DFT results

formula & space group & method & remark & result \\
\hline
VGe$_2$As & R3m, no. 160 & rev-vdW-DF2 & - & unit cell volume (hexagonal axes, 12 atoms) 224.7 Å³ \\
Co3NiTe4 & P2/m & PBE & - & unit cell volume (8 atoms) 142.5 Å³ \\
Bi$_7$Ag$_8$TlCs$_{16}$Br$_{48}$ & Fm-3m, no. 225 & HSEsol & - & conventional cell volume (320 atoms) 11180 Å³ \\
GaZr$_3$C$_2$Sb & R3m, no. 160 & PBEsol & - & unit cell volume (hexagonal axes) 348.4 Å³; number of atoms in the cell 21 \\
V$_4$MgO$_{10}$ & P-1, no. 2 & HSE06 & - & conventional cell volume 183.0 Å³; number of formula units Z 1 \\
Ga$_6$Pt$_3$NiLa & P-6m2, no. 187 & PBEsol & - & cell volume 180.2 Å³; number of formula units Z 1 \\
Np2Rh2Zn & P4/mbm & PBEsol & - & unit cell volume (10 atoms) 186.8 Å³ \\
OsNaKO$_4$ & I-4, no. 82 & MACE-MPA-0 (machine-learned potential) & doubtful: it relaxed to a cell whose proportions differ from the given one's by over 8% & volume of the conventional unit cell (Z = 2) 292.3 Å³ \\
PdGeS & Pca2$_1$, no. 29 & r2SCAN+rVV10 & - & unit cell volume 204.7 Å³; number of atoms in the cell 12; volume per atom 17.06 Å³ \\
anatase titanium(IV) oxide & - & r2SCAN & - & cell volume V 136.7 Å³; number of formula units Z 4 \\
SnPb$_2$F$_6$ & P2$_1$/c, no. 14 & r2SCAN+rVV10 & - & unit cell volume (Z = 4) 593.3 Å³ \\
PdCu2 & Fd-3m & PET-OMat-S (machine-learned potential) & - & cell volume (Z = 8) 312.5 Å³ \\
NaKH$_2$ & R-3m, no. 166 & r2SCAN & - & cell volume (hexagonal axes, 12 atoms) 214.0 Å³ \\
HgPBr & Cm, no. 8 & PBE+D3(BJ) & - & unit-cell volume 171.3 Å³; number of formula units Z 2 \\
Sc2InBN4 & R-3m & PBE & - & unit cell volume (hexagonal axes, Z = 3) 250.4 Å³ \\
Zr2Rh3Si4 & Cmce & r2SCAN & - & unit cell volume (36 atoms) 539.3 Å³ \\
CuCs$_2$O$_2$ & Immm, no. 71 & r2SCAN & - & volume of the unit cell 197.7 Å³; number of formula units Z 2; volume per atom 19.77 Å³ \\
ZnTa$_3$ & Pm-3n, no. 223 & PBEsol & - & cell volume 133.6 Å³; number of formula units Z 2; volume per atom 16.69 Å³ \\
Hg$_2$SeTe & P3m1, no. 156 & PBE+D3(BJ) & - & unit cell volume 130.9 Å³; number of formula units Z 1 \\
Al2P4S13 & P-1 & r2SCAN+rVV10 & - & cell volume V 882.7 Å³; number of formula units Z 2 \\
Hf$_3$Si$_2$O$_{10}$ & R-3m, no. 166 & r2SCAN & - & unit-cell volume (hexagonal axes, Z = 3) 429.1 Å³ \\
Ba3YMg4 & P4/mmm & r2SCAN & - & unit cell volume (Z = 1) 300.8 Å³; volume per atom 37.60 Å³ \\
Ta$_4$C$_2$N & P-3m1, no. 164 & r2SCAN+rVV10 & - & volume of the conventional unit cell (7 atoms) 84.14 Å³; volume per atom 12.02 Å³ \\
CaYAlO$_4$ (calcium yttrium aluminate) & Aem2, no. 39 & r2SCAN & - & cell volume 314.4 Å³; number of atoms in the cell 28; volume per atom 11.23 Å³ \\
VW4Si10 & Fmmm & r2SCAN & - & unit-cell volume 795.5 Å³; number of formula units Z 4 \\
Hg$_3$STe$_2$ & P3m1, no. 156 & r2SCAN & - & conventional cell volume 388.7 Å³; number of formula units Z 2 \\
Gd2Co2Si5Ge & Amm2 & PBEsol & - & cell volume V 312.9 Å³; number of formula units Z 2 \\
Y3Mg3PdPt2 & P-62m & r2SCAN & - & volume of the conventional unit cell 191.9 Å³; number of atoms in the cell 9; volume per atom 21.32 Å³ \\
Al$_3$MnCa$_2$ & R-3m, no. 166 & r2SCAN & - & unit cell volume (hexagonal axes, Z = 3) 377.3 Å³ \\
PdMoB$_2$ & Pnma, no. 62 & PBEsol & - & unit cell volume 167.6 Å³; number of formula units Z 4 \\
Y2Cd14Ga3 & R-3m & PBEsol & - & unit cell volume (hexagonal axes) 1195 Å³; number of atoms in the cell 57; volume per atom 20.96 Å³ \\
Ga$_3$AsTe$_3$ & Cm, no. 8 & r2SCAN+rVV10 & - & unit cell volume (Z = 2) 396.3 Å³; volume per atom 28.31 Å³ \\